crystal & space group & method & net moment without the 4f moments of Tb [μB per formula unit] \\
\hline
CeTb$_{2}$N$_{3}$ & P$\bar{3}$m1 & r2SCAN & 0.00 \\